[DFT-PBEsol] Cu2HfP2 (P-3m1, trigonal): second-order elastic constant C33 = 244.0 GPa, second-order elastic constant C44 = 55.85 GPa, ν (Hill average) = 0.305, speed of sound (longitudinal, polycrystalline) = 5.376 km/s, polycrystalline transverse sound velocity = 2.847 km/s, Debye temperature ΘD from the average sound velocity = 385.4 K